1. cubic perovskite BaNbO3: DFT (r2SCAN) negative of the reaction energy with solid Cu 0.00 eV per Cu atom, first-step mass gain due to Cu uptake 0.0 %